r2SCAN+rVV10 run on orthorhombic MgSrBaAsP (Cmc21) finished: calculated band gap of the nonpolar reference structure = 0.36 eV
r2SCAN run on Li3VO4 (Pmn21) finished: calculated band gap of the nonpolar reference structure = 2.43 eV